DFT results

compound  symmetry  case  method  result
SrAu<sub>6</sub>InSb<sub>2</sub>  Cmcm, #63  -  r²SCAN  energy above the convex hull 52 meV per atom; crystal binding energy relative to isolated atoms 3.30 eV/atom; N(E<sub>F</sub>) 0.24 per eV per atom; γ<sub>bare</sub> 5.7 mJ/(mol K²); ρ<sub>calc</sub> 11.45 g/cm^3; formation enthalpy with spin-orbit coupling -0.316 eV/atom
CsHf<sub>6</sub>Zr<sub>3</sub>N<sub>12</sub>  P31m, #157  -  a learned potential, harmonic, at constant volume, without any electrons' part, on a structure that the potential relaxed and DFT didn't  MLIP harmonic C<sub>V</sub>(298 K) 422 J/(mol K)
Y<sub>6</sub>GeSe<sub>4</sub>  Cmcm, #63  -  r²SCAN+rVV10  energy above the convex hull 56 meV per atom; crystal binding energy relative to isolated atoms 5.43 eV/atom; N(E<sub>F</sub>) 0.53 per eV per atom; γ<sub>bare</sub> 13.8 mJ/(mol K²); ρ<sub>calc</sub> 5.65 g/cm^3
MnCoB3  Cmcm  -  r²SCAN  energy above the convex hull 28 meV per atom; crystal binding energy relative to isolated atoms 5.60 eV/atom; N(E<sub>F</sub>) 0.30 per eV per atom; γ<sub>bare</sub> 3.50 mJ/(mol K²); ρ<sub>calc</sub> 6.31 g/cm^3
Sr<sub>4</sub>PdTl<sub>3</sub>  P4/mmm, #123  -  r²SCAN  energy above the convex hull 38 meV per atom; crystal binding energy relative to isolated atoms 2.69 eV/atom; N(E<sub>F</sub>) 0.21 per eV per atom; γ<sub>bare</sub> 3.92 mJ/(mol K²); ρ<sub>calc</sub> 7.04 g/cm^3; formation enthalpy with spin-orbit coupling -0.542 eV/atom
ordered Sr<sub>4</sub>As<sub>0.5</sub>P<sub>2.5</sub>  I-4, #82  -  r²SCAN+rVV10  energy above the convex hull 57 meV per atom; crystal binding energy relative to isolated atoms 3.85 eV/atom; N(E<sub>F</sub>) 0.91 per eV per atom; γ<sub>bare</sub> 15.05 mJ/(mol K²); ρ<sub>calc</sub> 3.91 g/cm^3
LaY<sub>2</sub>Al<sub>3</sub>  P4/mmm, #123  -  r²SCAN  energy above the convex hull 53 meV per atom; crystal binding energy relative to isolated atoms 4.25 eV/atom; N(E<sub>F</sub>) 0.39 per eV per atom; γ<sub>bare</sub> 5.52 mJ/(mol K²); ρ<sub>calc</sub> 4.44 g/cm^3
LaCr2Si2C  P4/mmm  +0.5% uniaxial strain along [001]  PBEsol+DMFT  Sommerfeld parameter γ 19.968 mJ/(mol K²)
BaMgBi<sub>2</sub>  I4/mmm, #139  -  r²SCAN+rVV10  crystal binding energy relative to isolated atoms 3.10 eV/atom; N(E<sub>F</sub>) 0.18 per eV per atom; γ<sub>bare</sub> 1.76 mJ/(mol K²); ρ<sub>calc</sub> 7.09 g/cm^3; formation enthalpy with spin-orbit coupling -0.806 eV/atom
Ir<sub>3</sub>Ge<sub>7</sub>  Im-3m, #229  element: Ge  PBEsol, harmonic  upper bound over lower bound of the lowest phononic bandgap from DFT-PBEsol (taken as 1 without a gap) 1; PBEsol zero-point energy 31.3 meV per atom; vibrational entropy at 298 K (PBEsol) 325 J/(mol K); average Ge vibrational frequency (PBEsol) 180 cm^-1; mean force constant of Ge (PBEsol) 152 N/m; single-axis r.m.s. vibration amplitude of germanium at 0 K calculated with the PBEsol functional 0.0385 Å
Co  P6/mmm, #191  (0001) surface, d<sub>slab</sub> = 3.2 Å  PBEsol+DMFT  Sommerfeld parameter γ 49.97 mJ/(mol K²)
SrCa2Au2  Cmc21  -  r²SCAN  energy above the convex hull 58 meV per atom; crystal binding energy relative to isolated atoms 3.24 eV/atom; N(E<sub>F</sub>) 0.53 per eV per atom; γ<sub>bare</sub> 6.25 mJ/(mol K²); ρ<sub>calc</sub> 6.13 g/cm^3; formation enthalpy with spin-orbit coupling -0.686 eV/atom
SrLa<sub>2</sub>ZnO<sub>5</sub>  P4/ncc, #130  -  a learned potential, harmonic, at constant volume, without any electrons' part, on a structure that the potential relaxed and DFT didn't  MLIP harmonic C<sub>V</sub>(298 K) 191.7 J/(mol K)
SnGe<sub>2</sub>Se<sub>3</sub>  P3m1, #156  -  r²SCAN+rVV10  isochoric molar heat capacity at 50 K 72.6 J/(mol K); isochoric molar heat capacity at 100 K 120.0 J/(mol K); isochoric molar heat capacity at 200 K 141.0 J/(mol K); isochoric molar heat capacity at 298 K 145.8 J/(mol K); isochoric molar heat capacity at 600 K 148.8 J/(mol K); isochoric molar heat capacity at 1000 K 149.4 J/(mol K)
TiTaPt<sub>6</sub>  P4/mmm, #123  -  r²SCAN  energy above the convex hull 82 meV per atom; crystal binding energy relative to isolated atoms 6.60 eV/atom; N(E<sub>F</sub>) 0.75 per eV per atom; γ<sub>bare</sub> 14.16 mJ/(mol K²); ρ<sub>calc</sub> 18.88 g/cm^3; formation enthalpy with spin-orbit coupling -0.745 eV/atom
LiAcPt2Ge2  P-3m1  -  r²SCAN  energy above the convex hull 9 meV per atom; crystal binding energy relative to isolated atoms 4.96 eV/atom; N(E<sub>F</sub>) 0.55 per eV per atom; γ<sub>bare</sub> 7.68 mJ/(mol K²); ρ<sub>calc</sub> 10.78 g/cm^3; formation enthalpy with spin-orbit coupling -0.907 eV/atom